Computed values

Eu₂RuH₆ (Fm-3m) | r²SCAN | on-site magnetic moment m_Eu: 6.76 μB
Mg₄IrPdIn₂ (P-6m2) | HSE | formation energy per atom: -0.5 eV/atom
AgSbTe2 (R-3m) | r2SCAN+rVV10 | ρλ along the worst axis: 38.3 ×10⁻¹⁶ Ω m²
pyrochlore calcium pyroantimonate, bismuth-for-antimony substitution, 1 out of 8 | HSE (remark: doubtful) | calculated maximum gap around the Fermi energy: 0.882 eV [observed: undoped Ca2Sb2O7 (weberite, Imma): band gap = 3.9 eV]
CsS(101) with a GaSb(110) overlayer | r2SCAN+rVV10 with HSE06 band edges | valence band lineup (GaSb measured from CsS): 1.05 eV | conduction band lineup (GaSb measured from CsS): -1.04 eV
Ru₂CuAl (P4/mmm) | GGA-PBEsol (remark: doubtful) | Fermi velocity averaged over the Fermi surface: 3.876 10⁵ m/s
BeVS₃ (C222₁), double counting: following, bands: pbesol, kelvin: 600 | PBEsol+DMFT at 600 K | share of the density of states projected onto magnetic ions at the poorer gap edge in dynamical mean-field theory (0 if there is no gap or a wide band sets it): 68 %
C₂H₆BaN₄O₅ (P2₁/c) | r2SCAN+rVV10 | electron effective mass at 27° from the normal to the bc plane: 35 mₑ
Hf₅Fe₄Al (P4/mmm) | HSE | density of states within about 0.2 eV of the Fermi energy: 0.286 states/eV per atom | maximum site-projected spin moment: 1.664 μB
Co₂NiCu (P2₁/m), uniaxial strain ε = -3% along [100] | HSE (remark: doubtful: the cells may be in different spin or electronic states, so their differences needn't come from the stated change) | density of states within about 0.2 eV of the Fermi energy: 0.265 states/eV per atom | spin polarization ratio near the Fermi energy: -28.33 % | maximum site-projected spin moment: 2.078 μB
Pd₃PtNi₄Ge₂Ti₂ (I4mm) | LDA (remark: doubtful: the average over energy may be far from the value at the Fermi level itself, and can even change the other way) | density of states within about 0.4 eV of the Fermi energy: 0.520 states/eV per atom
Y2Mo2O7 (I41/a) | r2SCAN+U | mean on-site force constant Φii of Y: 180 N/m | mean on-site force constant Φii of Mo: 420 N/m | mean on-site force constant Φii of O: 196 N/m
Sr₃ScIn₄ (P4/mmm) | r²SCAN | shear modulus of elasticity: 21.6 GPa | E-modulus: 54.3 GPa | negative ratio of transverse to axial strain: 0.26 | mass per unit volume: 5.28 g cm⁻³ | modulus of hydrostatic compression: 37.8 GPa | elastic anisotropy index Aᵁ: 2.3
SrAgSCl (P4/nmm), under uniaxial strain of +2.4% in the [001] direction, other dimensions fixed | r2SCAN+D3(BJ)-ATM | lowest Γ-point phonon frequency excluding acoustic modes (imaginary reported as negative): 38.71 cm^-1 | average high-frequency dielectric constant: 5.057 | static refractive index n(0) averaged over directions: 2.249
La2In3Ga (Fmmm) | r²SCAN | colour parameter L*: 72 | a* coordinate in CIELAB color space: 4 | CIE 1976 b* coordinate: -3 | C*ab: 6
BaSrCuO2Se (I4/mmm) | PBEsol+DMFT | maximum dynamically screened moment of a d shell in the paramagnetic state: 0.018 μB | largest unscreened (instantaneous) d-shell local moment: 0.337 μB | quasiparticle mass enhancement: 1.002